Computed values

DFT (PBEsol) gives stannite copper cadmium germanium selenide (uniaxial [110] strain of -1.2%) a strain energy per atom of 0.802 meV per atom and a uniaxial normal stress (compression negative) of -0.817 GPa. r2SCAN+U predicts that Li2Mn(CO3)(SO4) (space group P21/m) has a splitting between the top valence band and the next same-spin band of 0.00 eV. r2SCAN+rVV10 gives TlGdS2 (space group R-3m) a C11 of 93.2 GPa, a C12 of 27.0 GPa, a C13 of 33.5 GPa, a C33 of 86.1 GPa, a C44 of 29.8 GPa and a C14 of 11.5 GPa. r2SCAN+rVV10 predicts that AgSbP2S6 (space group P-1) has a C44 of 20.9 GPa, a C55 of 19.4 GPa, a C66 of 11.6 GPa, a C14 of 10.8 GPa, a C15 of 2.4 GPa and a C16 of -0.4 GPa. r2SCAN+U predicts that LaNpO$_6$Sc (space group #163) has a magnetization M of 0.11 μ_B/atom. r2SCAN+U predicts that AgFeO$_8$Se$_2$ (space group #12) (at 300 kelvin) has a κ-weighted median phonon speed of 2.0 km/s. r2SCAN+rVV10 predicts that C$_{40}$F$_{37}$In$_{23}$ (space group #2) has a magnetization M of 0.00 μ_B/atom. r2SCAN+U predicts that CrCuF$_6$K (space group #14) has a C44 of 28.7 GPa, a C55 of 12.6 GPa, a C66 of 17.8 GPa, a C15 of 3.1 GPa, a C25 of 4.1 GPa and a C35 of 6.0 GPa. r2SCAN meta-GGA predicts that Ga$_6$MgY (space group #123) has an electronic DOS at the Fermi energy of 0.43 per eV per atom. r2SCAN+rVV10 gives non-crystalline SiO$_2$-CaO (30 mol% CaO, balance SiO$_2$) (remark: a learned potential made the glass) a specific heat capacity in the harmonic approximation at 500 K of 0.930 kJ/(kg K) and a specific heat capacity in the harmonic approximation at 600 K of 0.982 kJ/(kg K). r2SCAN+rVV10 gives AgLa$_3$SiTe$_7$ (space group #173) a hull distance of 0.0 meV per atom, a cohesive energy of 4.44 eV/atom, a mass density of 6.34 g cm⁻³ and an E$_{form}$ (SOC) of -1.248 eV/atom. r2SCAN meta-GGA gives Ba3Ta2O8 (space group R-3m) a density-of-states mass of conduction electrons of 0.45 m_e, an effective density of states in the conduction band at 300 K of 7.7e+18 cm^-3, a ΔE to next CB of 0.51 eV, a valence-band hole effective mass of 4.4 m_e, a m$_h$* (DOS) of 14 m_e and an effective density of states at the valence band edge at 300 K of 1.4e+21 cm^-3. r2SCAN meta-GGA predicts that Mg$_4$Pd$_5$Sn$_4$ (space group #160) has a Pd 4d orbital occupancy per atom of 9.5, a palladium 4d band centre (filled states only, Fermi level at zero) of -3.49 eV, a Sn 5s orbital occupancy per atom of 1.6, a tin 5s band centre (filled states only, Fermi level at zero) of -7.59 eV, a Sn 5p orbital occupancy per atom of 3.2 and a tin 5p band centre (filled states only, Fermi level at zero) of -2.92 eV. r2SCAN+U+rVV10 gives Br$_8$Ca$_3$Mn (space group #166) a conduction-band effective mass parallel to the ab plane of 0.59 m_e and an electron effective mass along c of 1.7 m_e. r2SCAN meta-GGA gives Ca$_8$MgZn$_2$ (space group #12) an E$_{form}$ of -0.07 eV/atom. r2SCAN with spin–orbit coupling predicts that AgBHg$_2$S$_4$ (space group #31) has an electronic band gap at the r2SCAN+SOC level of 0.97 eV.